First-principles data

| Formula | Space group | Functional | Result |
|---|---|---|---|
| CaU2Si2O10(OH)2·5H2O | P21 | DFT-r2SCAN | cell volume V 734.4 Å³; number of formula units Z 2; volume per atom 10.80 Å³ |
| monoclinic PbVOBr4 | C2, No. 5 | r²SCAN+U+rVV10 | volume of the conventional unit cell (14 atoms) 348.0 Å³; volume per atom 24.86 Å³ |